a model fitted to full electron-phonon transport (PBEsol, on bands fitted to HSE06's) predicts that BaZnO2 (P3121) (carriers: electrons) has a maximum n-type power factor (direction-averaged, from a model fitted to full matrix elements) of 1.8 μW/(cm K²).